DFT results

## Sb2TeS2 in R3m, S vacancy, site 3a at 0 0 0.83, in the growth that favours it most
r2SCAN+rVV10 with HSE06 band edges results
remark: further charges may be stable
energy of defect formation with the Fermi level at the gap centre: 0.00 eV